DFT results

diamond cubic Si in Fd-3m, No. 227 by PW91 → unit cell volume 163.6 Å³, number of atoms in the cell 8
vacancy-ordered double perovskite Cs2TeI6 by rVV10 → volume of the unit cell (36 atoms) 1614 Å³
CuZnHgBS4 in I-4 by r²SCAN → unit cell volume (Z = 2) 285.3 Å³
InGaAs2 in P3m1, No. 156 by LDA → unit cell volume 99.07 Å³, number of formula units Z 1, volume per atom 24.77 Å³
ZrGe2SiO8 in Imm2, No. 44 by r²SCAN → unit cell volume (48 atoms) 470.0 Å³, volume per atom 9.791 Å³
ZrPdAg in I4mm by rSCAN → conventional cell volume 107.7 Å³, number of atoms in the cell 6, volume per atom 17.95 Å³
BaSe2 in I4/mcm by HSE06 → conventional cell volume 379.6 Å³, number of formula units Z 4
PtCoGeSi in Pmn21, No. 31 by GGA-PBE → volume of the unit cell (Z = 2) 115.5 Å³